First-principles data

Formula & Space group & Method & Result \\
\hline
PbZrN2 & R-3m & LDA & Voigt–Reuss–Hill shear modulus 107.2 GPa; Hill-averaged Young's modulus 266.2 GPa; C11 331.6 GPa; C12 87.74 GPa; C13 92.16 GPa \\
CaTl2Br4 & C2/m & SevenNet-l3i5 (machine-learned potential) & Voigt–Reuss–Hill shear modulus 6.30 GPa; Hill-averaged Young's modulus 16.40 GPa; Poisson's ratio from the Hill-averaged bulk and shear moduli 0.301; longitudinal wave velocity of the polycrystalline aggregate 2.090 km s⁻¹; aggregate shear-wave velocity V_S 1.115 km s⁻¹; θ_D from elastic constants 112.4 K \\